{"formula": "Ti6MoCu", "sg": "Pmmm, no. 47", "xc": "DFT-LDA", "remark": "doubtful: it includes the strain energy of another functional's geometry", "relative energy vs. I4/mmm ordering [meV atom⁻¹]": -0.092}